DFT results

IrFeSi in Pnma, #62 by r²SCAN -> magnetic moment 1.01 μ_B/atom
AuCu₂Pt₈ in C2/m, #12 by r²SCAN -> average QTAIM atomic volume of Pt 16.0 Å3, average QTAIM atomic volume of Cu 10.1 Å3, average QTAIM atomic volume of Au 15.5 Å3
Ga₄PdIrSr₂ in Amm2, #38 by r²SCAN -> reflectance at a wavelength of 450 nm 38 %, reflectance at a wavelength of 550 nm 56 %, reflectance at a wavelength of 633 nm 65 %, reflectance at a wavelength of 650 nm 65 %
TiMg₂O₃ in R-3m, #166 by r²SCAN -> heat of formation -2.87 eV atom⁻¹
BaAgGa2Si in Imm2 by r²SCAN -> average Bader charge of Ba 1.22 e, average Bader charge of Ag -0.41 e, average Bader charge of Ga -0.11 e, average Bader charge of Si -0.58 e
rhombohedral Sn₂K₂O₃ by r²SCAN -> zz component of the Sn electric-field-gradient tensor in its principal axis system -22.4 ×10²¹ V/m², ηQ(Sn) 0.00, zz component of the O electric-field-gradient tensor in its principal axis system 9.22 ×10²¹ V/m², ηQ(O) 0.13, magnitude of CQ(O) 5.71 MHz, highest NQR transition frequency for O 1.71 MHz
FeMn₂P in Pmmm, #47 by r²SCAN -> heat of formation -0.24 eV atom⁻¹
W₂InNaO₈(100) in P2/c, #13, a half-occupied layer of Na termination above O, from the bulk band edges by r²SCAN -> E_vac − E_VBM 4.86 eV
Ni5GeO4(BO3)2 in Pmc21 by r2SCAN+U -> average electron effective mass 0.54 m0
La₆P₂Te₃Se in C2/m, #12 by r2SCAN+rVV10 (remark: metallic, and in good metals electrons carry most of the heat) -> bulk/shear modulus ratio 1.82, longitudinal speed of sound 4.37 km/s, speed of sound (transverse waves) 2.46 km/s, mean sound velocity vm 2.74 km/s, Debye temp. 260 K, lower limit of lattice thermal conductivity 0.53 W/(m K)
C₂₆H₃₆N₂O₂ in P-1, #2 by r2SCAN+rVV10 shifted to the HSE06 gap -> long-wavelength refractive index 1.73, high-frequency dielectric constant 2.98, n(589 nm) 1.76, double refraction at long wavelengths 0.222, double refraction for 589 nm light 0.252, reciprocal dispersive power 29
PtGeSeS₂ in C2/m, #12 by r2SCAN+rVV10 -> heat of formation -0.40 eV atom⁻¹
BaMo₄O₁₆P₂ in I-42m, #121, Nb_Mo by DD-RSH-CAM -> trap level Et − Ev (0/+1) 1.32 eV, trap depth Ec − Et (0/+1) 3.14 eV, trap level Et − Ev (−1/0) 3.50 eV, trap depth Ec − Et (−1/0) 0.96 eV
AgC₂N₃ in Cmcm, #63, +2% [001] uniaxial strain by r²SCAN (remark: doubtful) -> harmonic mean of the directional hole effective masses 1.231 m0
cristobalite-type BAsO₄ by the RPA on formation and cohesion (on r2SCAN's orbitals) -> E_coh (RPA) 4.95 eV atom⁻¹
HfTaN3 in Pnma by HSE -> computed electronic band gap 0.53 eV
Al₆Ni₃Co₂Rh in P4mm, #99, Ga_Al (site 4 of 6), 1 in every 24 substituted by r²SCAN -> mean density of states in a window of roughly ±0.4 eV centred on EF 0.399 states/eV per atom, spin polarization P close to the Fermi level 7.13 %, largest local magnetic moment (spin contribution) 0.699 μB
Cd₄TeSe₃ in R3m, #160 by r2SCAN and r2SCAN+rVV10 -> high-frequency dielectric constant 6.95, ionic contribution to the dielectric constant 3.34, index of refraction (n) 2.64, Δn 0.018, reflectivity below the band gap 0.202, electronic polarizability 37.9 Å³ per formula unit
BaPt(AsO4)2 in C2/m by r²SCAN -> average electron effective mass 1.80 m0
YAu2Zn3 in C2/m by r²SCAN -> real part of the relative permittivity at 633 nm -13, imaginary part of the relative permittivity at 633 nm 16
Mn₂CaPN in Cmcm, #63, temperature: 300 K by r²SCAN -> median heat-carrier MFP 40 nm, v_median of heat-carrying phonons 3.5 km/s, median phonon scattering time for heat-carrying modes 11 ps
VAl10 in Fd-3m by r²SCAN -> zz component of the V electric-field-gradient tensor in its principal axis system -2.66 ×10²¹ V/m², ηQ(V) 0.00, magnitude of CQ(V) 3.35 MHz, highest NQR transition frequency for V 0.717 MHz
NiFe₃Cr₂P₆O₂₄ in P1, #1 by HSE -> computed min. direct gap 1.53 eV
In₂Li₂SiS₆ in Cc, #9, hole carriers by HSE06 + spin-orbit coupling -> maximum PF/τ at 300 K 9.1 ×10¹⁰ W/(m K² s)
D019 SnFe₃ in P6₃/mmc, #194, temperature: 300 K by r²SCAN (remark: metallic, and in good metals electrons carry most of the heat; the lattice part leaves out scattering by electrons, so may be too high) -> Wiedemann–Franz estimate of the electron thermal conductivity in PBEsol at 300 K 35 W/(m K), κL along a 2.0 W/(m K), b-direction phonon thermal conductivity kph 2.0 W/(m K), phonon thermal conductivity parallel to c 3.2 W/(m K)
NpCu4Al8 in I4/mmm, (110) surface, ending in 2 Cu over 2 Al and, on the other side, ending in 2 Al over 2 Al and NpCu2 by r²SCAN -> average surface energy 1.52 J/m^2, mean surface stress (fxx + fyy)/2 (tension positive) 1.2 N/m
MnBr₂ in R-3m, #166 by r2SCAN+U+rVV10 (remark: without LO-TO splitting) -> highest-frequency Γ mode without LO–TO splitting 215 cm-1
AlCuAgPt in Pmmm, #47, +1.6% biaxial strain parallel to (001), zero out-of-plane strain by r²SCAN -> mean density of states in a window of roughly ±0.2 eV centred on EF 0.348 states/eV per atom, average electron speed at the Fermi level 7.715 10⁵ m/s, strain energy per atom 8.201 meV per atom, ⟨σ∥⟩ (tension positive) 5.619 GPa
NaKRbCl₃ in P2₁/m, #11 by r2SCAN+rVV10 -> zz component of the Rb electric-field-gradient tensor in its principal axis system 1.61 ×10²¹ V/m², ηQ(Rb) 0.23, magnitude of CQ(Rb) 5.19 MHz, highest NQR transition frequency for Rb 2.62 MHz, zz component of the K electric-field-gradient tensor in its principal axis system -0.83 ×10²¹ V/m², ηQ(K) 0.23
ZrRhNaO₄ in Imma, #74, Hᵢ by r2SCAN with HSE06 band edges -> trap level Et − Ev (0/+1) 1.94 eV, trap depth Ec − Et (0/+1) 1.14 eV, trap level Et − Ev (−1/0) 2.04 eV, trap depth Ec − Et (−1/0) 1.04 eV
Ti4Fe3Co in Pmmm by r²SCAN -> magnetic moment at the Co site 1.26 μB
CaPtCd2 in Pnma by r²SCAN -> reflectance at a wavelength of 450 nm 47 %, reflectance at a wavelength of 550 nm 57 %, reflectance at a wavelength of 633 nm 64 %, reflectance at a wavelength of 650 nm 64 %